DFT results

Compound	Space group	Functional	Remark	ΔH_f [eV/atom]	experimental value
Ni8RuPt2	P-1, triclinic	r²SCAN	-	0.0	-
PbMg3(CO3)4	R32, rhombohedral	r²SCAN	-	-2.0	-
SrLaAlTiO6	R3, rhombohedral	r²SCAN	-	-3.5	-
Cu3Nb2O8	P-1, triclinic	HSE	-	-1.8	-
Ca4Au4As3P	Cm, monoclinic	r²SCAN	doubtful	-1.0	-
MgZn4S3Se2	R3m	MACE-MPA-0 (machine-learned potential)	-	-0.9	-
Hf3Ru2Pd	P4/mmm, tetragonal	MACE-MPA-0 (machine-learned potential)	-	-0.7	-
Mg7(HPO4)4(PO4)2	P-1, triclinic	r²SCAN	-	-2.6	-
Rb4Pd2Se3S	Cm, monoclinic	MACE-MPA-0 (machine-learned potential)	-	-0.9	-
V2O5	P42/mbc, tetragonal	HSE	-	-2.4	V2O5 (Pmmn): formation enthalpy = -1550 kJ/mol
MnSiO3	C2/c, monoclinic	HSE	-	-2.6	MnSiO3 (P-1): formation enthalpy = -302.5 kcal/mol (298 K, crystalline)
Cu3SnSe2S2	C2, monoclinic	r²SCAN	-	-0.4	-
Nb2Ru3Ge2	R3m, rhombohedral	GGA-PBEsol	-	-0.4	-
TiNbMn	Imma, orthorhombic	r²SCAN	-	0.1	-
SrPdF6	R-3m, rhombohedral	GGA-PBEsol	-	-2.3	-
Cs2AsOF5	I4mm, tetragonal	vdW-DF-cx	-	-2.4	-